1. Mn2Al3 [P4132]: r²SCAN manganese 3d occupation number per atom 5.9, centre of gravity of the occupied Mn 3d states with respect to the Fermi energy -2.57 eV, aluminum 3p occupation number per atom 2.3, centre of gravity of the occupied Al 3p states with respect to the Fermi energy -4.32 eV
2. NdPdSn [Pnma]: r²SCAN neodymium 5d occupation number per atom 2.1, centre of gravity of the occupied Nd 5d states with respect to the Fermi energy -2.12 eV, palladium 4d occupation number per atom 9.3, centre of gravity of the occupied Pd 4d states with respect to the Fermi energy -3.12 eV, tin 5s occupation number per atom 1.4, centre of gravity of the occupied Sn 5s states with respect to the Fermi energy -7.55 eV
3. SrLaCuGaO5 [Cc]: r²SCAN+U gallium 4s occupation number per atom 0.5, occupied Ga 4s band centre relative to the VBM -6.16 eV, gallium 4p occupation number per atom 0.8, occupied Ga 4p band centre relative to the VBM -3.85 eV, oxygen 2p occupation number per atom 5.0, occupied O 2p band centre relative to the VBM -2.74 eV
4. Fr2RbBiF6 [P21/c]: r²SCAN rubidium 4p occupation number per atom 6.0, occupied Rb 4p band centre relative to the VBM -8.36 eV, bismuth 6s occupation number per atom 1.9, occupied Bi 6s band centre relative to the VBM -7.13 eV, bismuth 6p occupation number per atom 1.0, occupied Bi 6p band centre relative to the VBM -3.78 eV
5. SrScNpO6 [P-31c]: r²SCAN oxygen 2p occupation number per atom 4.7, occupied O 2p band centre relative to the VBM -1.93 eV
6. YAuP2 [P4/nmm]: r²SCAN yttrium 4d occupation number per atom 2.1, gold 5d occupation number per atom 9.7, centre of gravity of the occupied Au 5d states with respect to the Fermi energy -4.61 eV, phosphorus 3p occupation number per atom 3.7, centre of gravity of the occupied P 3p states with respect to the Fermi energy -2.92 eV
7. KNbO(P2O7) [P21/c]: r²SCAN potassium 3p occupation number per atom 6.0, occupied K 3p band centre relative to the VBM -10.44 eV, niobium 4d occupation number per atom 2.6, occupied Nb 4d band centre relative to the VBM -3.35 eV, phosphorus 3p occupation number per atom 1.1, occupied P 3p band centre relative to the VBM -5.03 eV
8. Mg4In3Bi [Pmma]: r²SCAN bismuth 6p occupation number per atom 3.8, centre of gravity of the occupied Bi 6p states with respect to the Fermi energy -3.33 eV
9. Na2S4O6·2H2O [C2]: r²SCAN hydrogen 1s occupation number per atom 0.3, occupied H 1s band centre relative to the VBM -7.22 eV, sulfur 3p occupation number per atom 2.7, occupied S 3p band centre relative to the VBM -3.45 eV, oxygen 2p occupation number per atom 4.9, occupied O 2p band centre relative to the VBM -3.51 eV
10. Ba6Sb3O [Cmc21]: r²SCAN+rVV10 oxygen 2p occupation number per atom 5.3, centre of gravity of the occupied O 2p states with respect to the Fermi energy -4.03 eV
11. In2PaNbO8 [Cmmm]: r²SCAN indium 5s occupation number per atom 0.5, occupied In 5s band centre relative to the VBM -4.98 eV, indium 5p occupation number per atom 0.7, occupied In 5p band centre relative to the VBM -3.30 eV, protactinium 6d occupation number per atom 1.5, occupied Pa 6d band centre relative to the VBM -3.34 eV
12. BaSr2Ga2Al3 [P63/mmc]: r²SCAN barium 5p occupation number per atom 5.9, centre of gravity of the occupied Ba 5p states with respect to the Fermi energy -14.44 eV, gallium 4s occupation number per atom 1.4, centre of gravity of the occupied Ga 4s states with respect to the Fermi energy -5.77 eV, gallium 4p occupation number per atom 2.9, centre of gravity of the occupied Ga 4p states with respect to the Fermi energy -1.85 eV
13. LaMgIn2 [P4/mmm]: r²SCAN indium 5p occupation number per atom 2.2, centre of gravity of the occupied In 5p states with respect to the Fermi energy -1.92 eV
14. Mn9Fe4Ga11 [Cmmm]: r²SCAN manganese 3d occupation number per atom 5.7, centre of gravity of the occupied Mn 3d states with respect to the Fermi energy -2.72 eV, iron 3d occupation number per atom 6.8, centre of gravity of the occupied Fe 3d states with respect to the Fermi energy -2.71 eV, gallium 4s occupation number per atom 1.1, centre of gravity of the occupied Ga 4s states with respect to the Fermi energy -7.44 eV
15. FeRu4Ga3 [P4/mmm]: r²SCAN iron 3d occupation number per atom 6.4, centre of gravity of the occupied Fe 3d states with respect to the Fermi energy -3.58 eV, ruthenium 4d occupation number per atom 7.5, centre of gravity of the occupied Ru 4d states with respect to the Fermi energy -2.30 eV, gallium 4s occupation number per atom 1.0, centre of gravity of the occupied Ga 4s states with respect to the Fermi energy -7.52 eV
16. MgPd2In [P4/mmm]: r²SCAN palladium 4d occupation number per atom 9.5, centre of gravity of the occupied Pd 4d states with respect to the Fermi energy -3.26 eV, indium 5s occupation number per atom 1.1, centre of gravity of the occupied In 5s states with respect to the Fermi energy -6.63 eV, indium 5p occupation number per atom 2.5, centre of gravity of the occupied In 5p states with respect to the Fermi energy -3.45 eV
17. SrBiSb [P21/m]: r²SCAN+rVV10 antimony 5p occupation number per atom 3.9, centre of gravity of the occupied Sb 5p states with respect to the Fermi energy -2.90 eV
18. Cu2GaAlO4 [P-3m1]: r²SCAN copper 3d occupation number per atom 9.6, occupied Cu 3d band centre relative to the VBM -1.63 eV, gallium 4s occupation number per atom 0.5, occupied Ga 4s band centre relative to the VBM -7.74 eV, gallium 4p occupation number per atom 0.7, occupied Ga 4p band centre relative to the VBM -5.73 eV
19. Fe3Ni6Zn [P21/m]: r²SCAN iron 3d occupation number per atom 6.7, centre of gravity of the occupied Fe 3d states with respect to the Fermi energy -3.20 eV, nickel 3d occupation number per atom 8.9, centre of gravity of the occupied Ni 3d states with respect to the Fermi energy -2.23 eV, zinc 3d occupation number per atom 10, centre of gravity of the occupied Zn 3d states with respect to the Fermi energy -7.48 eV
20. Sr3Pd2Ag4 [C2/m]: r²SCAN palladium 4d occupation number per atom 9.7, centre of gravity of the occupied Pd 4d states with respect to the Fermi energy -2.22 eV, silver 4d occupation number per atom 9.9, centre of gravity of the occupied Ag 4d states with respect to the Fermi energy -4.83 eV
21. Mg2Pd9Te [P4/mmm]: r²SCAN palladium 4d occupation number per atom 9.4, centre of gravity of the occupied Pd 4d states with respect to the Fermi energy -2.59 eV, tellurium 5s occupation number per atom 1.8, centre of gravity of the occupied Te 5s states with respect to the Fermi energy -12.30 eV, tellurium 5p occupation number per atom 3.8, centre of gravity of the occupied Te 5p states with respect to the Fermi energy -5.47 eV
22. C8H5CoKO5 [C2/c]: r²SCAN+rVV10 carbon 2p occupation number per atom 2.4, occupied C 2p band centre relative to the VBM -6.45 eV, oxygen 2p occupation number per atom 4.8, occupied O 2p band centre relative to the VBM -5.23 eV
23. ZnInGa5 [P4/mmm]: r²SCAN zinc 3d occupation number per atom 9.9, centre of gravity of the occupied Zn 3d states with respect to the Fermi energy -7.90 eV, indium 5s occupation number per atom 1.1, centre of gravity of the occupied In 5s states with respect to the Fermi energy -4.88 eV, indium 5p occupation number per atom 1.7, centre of gravity of the occupied In 5p states with respect to the Fermi energy -4.76 eV
24. C2H5N3OS [P21/c]: r²SCAN+rVV10 nitrogen 2p occupation number per atom 3.7, occupied N 2p band centre relative to the VBM -6.09 eV, sulfur 3p occupation number per atom 4.5, occupied S 3p band centre relative to the VBM -1.12 eV
25. Ag4AuSe2 [Cc]: r²SCAN silver 4d occupation number per atom 9.8, centre of gravity of the occupied Ag 4d states with respect to the Fermi energy -4.32 eV, gold 5d occupation number per atom 9.7, centre of gravity of the occupied Au 5d states with respect to the Fermi energy -4.11 eV, selenium 4p occupation number per atom 4.8, centre of gravity of the occupied Se 4p states with respect to the Fermi energy -3.23 eV
26. MnFeNb4O12 [P21]: r²SCAN+U oxygen 2p occupation number per atom 4.9, occupied O 2p band centre relative to the VBM -4.17 eV
27. ScZrAuZn [Pmm2]: r²SCAN scandium 3d occupation number per atom 2.0, centre of gravity of the occupied Sc 3d states with respect to the Fermi energy -2.09 eV, zirconium 4d occupation number per atom 3.3, centre of gravity of the occupied Zr 4d states with respect to the Fermi energy -1.85 eV, gold 5d occupation number per atom 9.5, centre of gravity of the occupied Au 5d states with respect to the Fermi energy -5.26 eV
28. lanthanum borogermanate stillwellite [P31]: r²SCAN germanium 4p occupation number per atom 1.0, occupied Ge 4p band centre relative to the VBM -4.04 eV, boron 2p occupation number per atom 1.0, occupied B 2p band centre relative to the VBM -5.58 eV, oxygen 2p occupation number per atom 4.9, occupied O 2p band centre relative to the VBM -2.59 eV
29. BaMn(PO4)ClF [P21/c]: r²SCAN+U oxygen 2p occupation number per atom 5.1, occupied O 2p band centre relative to the VBM -3.57 eV, chlorine 3p occupation number per atom 5.7, occupied Cl 3p band centre relative to the VBM -1.38 eV, fluorine 2p occupation number per atom 5.8, occupied F 2p band centre relative to the VBM -2.82 eV
30. C2H5N3NaO4PS [P-1]: r²SCAN+rVV10 nitrogen 2p occupation number per atom 3.9, occupied N 2p band centre relative to the VBM -5.70 eV, hydrogen 1s occupation number per atom 0.4, occupied H 1s band centre relative to the VBM -7.86 eV, sulfur 3p occupation number per atom 4.6, occupied S 3p band centre relative to the VBM -0.95 eV
31. La2Au3InGe4 [P-4m2]: r²SCAN lanthanum 5d occupation number per atom 2.1, centre of gravity of the occupied La 5d states with respect to the Fermi energy -3.01 eV, lanthanum 4f occupation number per atom 0.2, centre of gravity of the occupied La 4f states with respect to the Fermi energy -1.77 eV, gold 5d occupation number per atom 9.5, centre of gravity of the occupied Au 5d states with respect to the Fermi energy -5.64 eV
32. MgHfCoRh [P4mm]: r²SCAN hafnium 5d occupation number per atom 3.1, centre of gravity of the occupied Hf 5d states with respect to the Fermi energy -2.81 eV, cobalt 3d occupation number per atom 7.9, centre of gravity of the occupied Co 3d states with respect to the Fermi energy -1.91 eV, rhodium 4d occupation number per atom 8.5, centre of gravity of the occupied Rh 4d states with respect to the Fermi energy -2.81 eV